tetragonal lithium copper vanadium sulfide (Li2CuVS4) (P-42m, No. 111) | hybrid DFT (HSE06) | unit cell volume (8 atoms): 192.1 Å³
chalcostibite CuSbS2 | rev-vdW-DF2 | unit cell volume: 332.4 Å³ | number of formula units Z: 4
trigonal scandium yttrium oxide (ScYO3) (P3m1, No. 156) | SevenNet-l3i5 (machine-learned potential) | unit cell volume (5 atoms): 63.38 Å³
Ca2Ti3O8 (C2/m) | DFT (r2SCAN) | unit cell volume (Z = 2): 319.5 Å³
HfMoN2 (P-6m2) | DFT-PBE | unit cell volume (4 atoms): 44.26 Å³ | volume per atom: 11.07 Å³
orthorhombic hafnium aluminum gallium nitride (Hf6AlGaN2) (Amm2, No. 38) | BEEF-vdW | unit cell volume: 333.5 Å³ | number of formula units Z: 2
β-LiAl (Fd-3m) | DFT (r2SCAN) | unit cell volume: 255.2 Å³ | number of atoms in the cell: 16
rhombohedral ZrSi3C4 (R3m, No. 160) | mBEEF | unit cell volume (hexagonal axes, Z = 3): 279.7 Å³ | volume per atom: 11.66 Å³
orthorhombic Rb2VCl3F (Immm, No. 71) | hybrid DFT (HSE06) (remark: not the ground state) | unit cell volume: 360.0 Å³ | number of formula units Z: 2
tetragonal AuCu2AsTe4 (I-42m, No. 121) | hybrid DFT (HSE06) | unit cell volume (Z = 2): 444.4 Å³
hexagonal titanium germanide (TiGe) (P63/mmc, No. 194) | DFT-PBEsol | unit cell volume: 83.41 Å³ | number of atoms in the cell: 4 | volume per atom: 20.85 Å³
rhombohedral indium gallium aluminum phosphide (InGa3AlP5) (R3m, No. 160) | DFT (r2SCAN) | unit cell volume (hexagonal axes): 640.4 Å³ | number of formula units Z: 3
tetragonal magnesium mercury zinc selenide (MgHg2ZnSe4) (I-42m, No. 121) | DFT (r2SCAN) | unit cell volume (16 atoms): 430.1 Å³
orthorhombic rubidium aluminum sulfide (RbAlS2) (Ama2, No. 40) | hybrid DFT (HSE06) | unit cell volume (16 atoms): 519.9 Å³ | volume per atom: 32.49 Å³
monoclinic OsS2Br12 (C2/m, No. 12) | rVV10 | unit cell volume (Z = 2): 942.8 Å³ | volume per atom: 31.43 Å³
Cd2Pb2PSb3 (C2) | PET-OMat-S (machine-learned potential) | unit cell volume: 561.9 Å³ | number of formula units Z: 2